FeRhF8 in C2/m, monoclinic by PET-OMat, harmonic (on a structure that the potential relaxed and DFT didn't) → ratio of the lowest phonon gap's upper edge to its lower (1 if there is no gap) by a learned potential 1.09, zero-point energy by a learned potential 53.3 meV per atom, vibrational entropy at 298 K by a learned potential 268 J/(mol K), harmonic heat capacity at 298 K by a learned potential 206 J/(mol K)
YMo2B6 in Immm, orthorhombic, element: Y by PET-MAD, harmonic (on a structure that the potential relaxed and DFT didn't) → ratio of the lowest phonon gap's upper edge to its lower (1 if there is no gap) by a learned potential 1.03, zero-point energy by a learned potential 82.2 meV per atom, vibrational entropy at 298 K by a learned potential 136.8 J/(mol K), harmonic heat capacity at 298 K by a learned potential 153.0 J/(mol K), mean frequency of Y's vibrations by a learned potential 142 cm⁻¹, root-mean-square displacement of Y along one axis at 298 K by a learned potential 0.082 Å
KNaPtAs2 in P21/c by PET-MAD, harmonic, on a structure that the potential relaxed and DFT didn't → ratio of the lowest phonon gap's upper edge to its lower (1 if there is no gap) by a learned potential 1, zero-point energy by a learned potential 26.5 meV per atom, vibrational entropy at 298 K by a learned potential 186.5 J/(mol K)
MgBeSi in P63/mmc, hexagonal, element: Mg by a learned potential, harmonic, on a structure that the potential relaxed and DFT didn't → ratio of the lowest phonon gap's upper edge to its lower (1 if there is no gap) by a learned potential 1.48, zero-point energy by a learned potential 55.2 meV per atom, vibrational entropy at 298 K by a learned potential 66.9 J/(mol K), mean frequency of Mg's vibrations by a learned potential 182 cm⁻¹, root-mean-square displacement of Mg along one axis at 298 K by a learned potential 0.113 Å
Ru2Ge in Cmcm, orthorhombic, element: Ge by PET-OMAD, harmonic (on a structure that the potential relaxed and DFT didn't) → ratio of the lowest phonon gap's upper edge to its lower (1 if there is no gap) by a learned potential 1, zero-point energy by a learned potential 30.1 meV per atom, vibrational entropy at 298 K by a learned potential 101.4 J/(mol K), harmonic heat capacity at 298 K by a learned potential 70.8 J/(mol K), mean frequency of Ge's vibrations by a learned potential 172 cm⁻¹, root-mean-square displacement of Ge along one axis at 298 K by a learned potential 0.075 Å
LiSr3SbO6 in R-3c, rhombohedral, element: Sb by a learned potential, harmonic, on a structure that the potential relaxed and DFT didn't → ratio of the lowest phonon gap's upper edge to its lower (1 if there is no gap) by a learned potential 1.1, zero-point energy by a learned potential 56.8 meV per atom, vibrational entropy at 298 K by a learned potential 250 J/(mol K), mean frequency of Sb's vibrations by a learned potential 252 cm⁻¹, root-mean-square displacement of Sb along one axis at 298 K by a learned potential 0.057 Å
RhZn2 in Cmcm by PET-MAD, harmonic (on a structure that the potential relaxed and DFT didn't) → ratio of the lowest phonon gap's upper edge to its lower (1 if there is no gap) by a learned potential 1, zero-point energy by a learned potential 29.3 meV per atom, vibrational entropy at 298 K by a learned potential 101.7 J/(mol K), harmonic heat capacity at 298 K by a learned potential 71.1 J/(mol K)
Sr3AsCl3 in Pm-3m, cubic, element: Sr by a learned potential, harmonic, on a structure that the potential relaxed and DFT didn't → ratio of the lowest phonon gap's upper edge to its lower (1 if there is no gap) by a learned potential 1.06, zero-point energy by a learned potential 23.1 meV per atom, vibrational entropy at 298 K by a learned potential 284.2 J/(mol K), mean frequency of Sr's vibrations by a learned potential 114 cm⁻¹, root-mean-square displacement of Sr along one axis at 298 K by a learned potential 0.108 Å
ordered CaMg0.5Cd1.5 in P63/mmc, hexagonal by a learned potential, harmonic, on a structure that the potential relaxed and DFT didn't → ratio of the lowest phonon gap's upper edge to its lower (1 if there is no gap) by a learned potential 1.12, zero-point energy by a learned potential 21.8 meV per atom, vibrational entropy at 298 K by a learned potential 126.6 J/(mol K)
TaH in Cccm, orthorhombic, element: H by PET-OMat, harmonic (on a structure that the potential relaxed and DFT didn't) → ratio of the lowest phonon gap's upper edge to its lower (1 if there is no gap) by a learned potential 5.08, zero-point energy by a learned potential 133.5 meV per atom, vibrational entropy at 298 K by a learned potential 40.2 J/(mol K), harmonic heat capacity at 298 K by a learned potential 26.0 J/(mol K), mean frequency of H's vibrations by a learned potential 1308 cm⁻¹, root-mean-square displacement of H along one axis at 298 K by a learned potential 0.128 Å
Cu4Ni5O9 in C2/m by PET-OMat, harmonic, on a structure that the potential relaxed and DFT didn't → ratio of the lowest phonon gap's upper edge to its lower (1 if there is no gap) by a learned potential 1, zero-point energy by a learned potential 55.9 meV per atom, vibrational entropy at 298 K by a learned potential 380 J/(mol K)
LaIBr2 in P21/m, monoclinic by a learned potential, harmonic, on a structure that the potential relaxed and DFT didn't → ratio of the lowest phonon gap's upper edge to its lower (1 if there is no gap) by a learned potential 1, zero-point energy by a learned potential 19.5 meV per atom, vibrational entropy at 298 K by a learned potential 176.4 J/(mol K)